Computed values

- Y6C2NS3 [C2/m]: r²SCAN unit cell volume 445.2 Å³, number of atoms in the cell 24
- germanium(IV) selenide [P42/nmc]: r²SCAN unit-cell volume 779.0 Å³, number of formula units Z 8, volume per atom 32.46 Å³
- HfZrSi2O8 [P-42m]: WC unit-cell volume 119.7 Å³, number of formula units Z 1
- CaTiO3 [R3c]: GGA-PBEsol unit cell volume (hexagonal axes, 30 atoms) 337.2 Å³
- Sr2HfBiO6 [P21/c]: GGA-PBEsol unit cell volume 288.4 Å³, number of atoms in the cell 20, volume per atom 14.42 Å³
- C12H24N2S2 [P-1]: r²SCAN+D3(BJ)-ATM+SOC conventional cell volume 354.7 Å³, number of atoms in the cell 40
- BeRh [Pm-3m]: LDA volume of the unit cell 20.41 Å³, number of atoms in the cell 2, volume per atom 10.20 Å³
- TaNb3Mo2 [P-3m1]: GGA-PBEsol unit cell volume 99.83 Å³, number of formula units Z 1
- Li3NiCr3S8 [R-3m]: r²SCAN unit cell volume (hexagonal axes) 741.1 Å³, number of atoms in the cell 45
- MoAlGe [Fmm2]: GGA-PBEsol volume of the conventional unit cell (Z = 4) 178.5 Å³
- Nb2Ti3N5 [I4/mmm]: PET-OMat-S (machine-learned potential) unit-cell volume 205.1 Å³, number of formula units Z 2, volume per atom 10.26 Å³
- Sr2Pd4PtSb3 [P-4m2]: r²SCAN unit cell volume (10 atoms) 223.0 Å³
- Cs6O2ClBr [Cmmm]: r²SCAN conventional cell volume (20 atoms) 744.6 Å³
- Y5SiS4 [I4/m]: r²SCAN unit cell volume 440.2 Å³, number of formula units Z 2
- iron diboride [P6/mmm]: PET-OMat-S (machine-learned potential) volume of the conventional unit cell 21.85 Å³, number of formula units Z 1
- Hf2WMoO8 [Cmmm]: LDA unit-cell volume 279.7 Å³, number of atoms in the cell 24